First-principles data

Bi$_2$Te$_3$ (bismuth telluride) [Fmm2, #42]
functional: r²SCAN shifted to the HSE06 gap + spin-orbit coupling
refractive index for 589 nm light polarised parallel to the a-axis: 3.85
refractive index at 589 nm for light polarized along b: 4.99
index of refraction for c-polarized light (589 nm): 4.18
experiment: Bi2Te3 (phase not stated): refractive index = 9.2 (single crystal, in the basal plane, over 8-14 um wavelength), refractive index = 9.2 (mean over infrared transmission region)

C$_2$H$_6$SeSCl$_2$ [P2$_1$, #4]
functional: r²SCAN+rVV10 shifted to the HSE06 gap
RI at 589 nm (vibration direction 28° from a): 1.84
refractive index at 589 nm for light polarized along b: 2.02
n (λ = 589 nm, E at 20° to c): 2.23

Ba$_3$WP$_4$ (barium tungsten phosphide) [Pbca, #61]
functional: r²SCAN+rVV10 shifted to the HSE06 gap
refractive index for 589 nm light polarised parallel to the a-axis: 3.77
refractive index at 589 nm for light polarized along b: 3.51
index of refraction for c-polarized light (589 nm): 3.26

Cs$_2$AtBr$_7$ [I4/mmm, #139]
functional: r²SCAN+rVV10 shifted to the HSE06 gap
n$_{⊥c}$ (λ = 589 nm): 2.83
index of refraction for c-polarized light (589 nm): 4.84

MgGeAs2 [I-42d]
functional: r²SCAN shifted to the HSE06 gap
n$_{⊥c}$ (λ = 589 nm): 3.84
index of refraction for c-polarized light (589 nm): 4.02

K2NdAcTe4 [P2/m, monoclinic]
functional: r²SCAN+rVV10 shifted to the HSE06 gap
refractive index at 589 nm normal to the ab plane: 2.53
refractive index for 589 nm light polarised parallel to the a-axis: 2.79
refractive index at 589 nm for light polarized along b: 2.79

AgZrF$_5$ (silver zirconium fluoride) [Immm, #71]
functional: r²SCAN shifted to the HSE06 gap
refractive index for 589 nm light polarised parallel to the a-axis: 1.46
refractive index at 589 nm for light polarized along b: 1.53
index of refraction for c-polarized light (589 nm): 1.53

CsInSiO$_4$ [Imm2, #44]
functional: r²SCAN shifted to the HSE06 gap
refractive index for 589 nm light polarised parallel to the a-axis: 1.65
refractive index at 589 nm for light polarized along b: 1.67
index of refraction for c-polarized light (589 nm): 1.66

C$_{14}$H$_{13}$NO$_7$ [P2$_1$, #4]
functional: r²SCAN+rVV10 shifted to the HSE06 gap
n (λ = 589 nm, E at 40° to c): 1.61
refractive index at 589 nm for light polarized along b: 2.00
RI at 589 nm (vibration direction 28° from a): 2.02

Cu$_2$B$_2$SeS$_3$ [C2, #5]
functional: r²SCAN shifted to the HSE06 gap
refractive index for 589 nm light polarised parallel to the a-axis: 2.85
refractive index at 589 nm for light polarized along b: 2.88
refractive index at 589 nm normal to the ab plane: 2.94

Ca$_3$MnCl$_8$ (calcium manganese chloride) [R$\bar{3}$m, #166]
functional: r²SCAN+U+rVV10 shifted to the HSE06 gap
n$_{⊥c}$ (λ = 589 nm): 1.74
index of refraction for c-polarized light (589 nm): 1.70

MgMnCl6 [C2]
functional: r²SCAN+U+rVV10 shifted to the HSE06 gap
refractive index at 589 nm nearly normal to the ab plane: 2.37
RI at 589 nm (vibration direction 4° from a): 2.46
refractive index at 589 nm for light polarized along b: 2.49

Mg$_2$CdSeS$_2$ [Cmc2$_1$, #36]
functional: r²SCAN+rVV10 shifted to the HSE06 gap
refractive index for 589 nm light polarised parallel to the a-axis: 2.20
refractive index at 589 nm for light polarized along b: 2.21
index of refraction for c-polarized light (589 nm): 2.22

HgInAlTe$_4$ (mercury indium aluminum telluride) [I$\bar{4}$, #82]
functional: r²SCAN+rVV10 shifted to the HSE06 gap
n$_{⊥c}$ (λ = 589 nm): 3.64
index of refraction for c-polarized light (589 nm): 3.49

Rb2CaHfTe4 [P2/m]
functional: r²SCAN+rVV10 shifted to the HSE06 gap
n (λ = 589 nm, E at 34° to c): 2.83
refractive index at 589 nm for light polarized along b: 3.08
RI at 589 nm (vibration direction 17° from a): 3.35

RbNaSnF$_6$ (rubidium sodium tin fluoride) [P$\bar{3}$1c, #163]
functional: r²SCAN shifted to the HSE06 gap
n$_{⊥c}$ (λ = 589 nm): 1.36
index of refraction for c-polarized light (589 nm): 1.35